{"formula": "cubic ThAuIn", "sg": "F-43m, No. 216", "xc": "r²SCAN", "total magnetic moment per formula unit [μB]": 0.00}
{"formula": "monoclinic LaRuF7", "sg": "P21/c, No. 14", "xc": "r²SCAN+rVV10", "total magnetic moment per formula unit [μB]": 0.00}
{"formula": "rhombohedral Cs4BaI6", "sg": "R-3c, No. 167", "xc": "r²SCAN+rVV10", "total magnetic moment per formula unit [μB]": 0.00}
{"formula": "PuF3", "sg": "P63/m", "xc": "r²SCAN", "remark": "another spin order may be lower", "total magnetic moment per formula unit [μB]": 5.0}
{"formula": "trigonal Fe2NCl", "sg": "P3m1, No. 156", "xc": "PBEsol", "remark": "another spin order may be lower", "total magnetic moment per formula unit [μB]": 4.31}
{"formula": "CuAl2-type FeSn2", "xc": "r²SCAN", "total magnetic moment per formula unit [μB]": 0.00}
{"formula": "tetragonal Mg5CBi2", "sg": "I-4m2, No. 119", "xc": "r²SCAN+rVV10", "total magnetic moment per formula unit [μB]": 0.00}
{"formula": "hexagonal ThIrP", "sg": "P-6m2, No. 187", "xc": "r²SCAN", "total magnetic moment per formula unit [μB]": 0.00}
{"formula": "rhombohedral CoF3", "sg": "R-3c, No. 167", "xc": "PBEsol", "remark": "other calculations of this phase find no net moment", "total magnetic moment per formula unit [μB]": 2.04}
{"formula": "tetragonal AgZn2AlO4", "sg": "I-42m, No. 121", "xc": "r²SCAN", "total magnetic moment per formula unit [μB]": 0.00}
{"formula": "CoNi4", "sg": "I4/m", "xc": "r²SCAN", "total magnetic moment per formula unit [μB]": 4.76}
{"formula": "CaHfO3", "sg": "R3c", "xc": "r²SCAN", "total magnetic moment per formula unit [μB]": 0.00}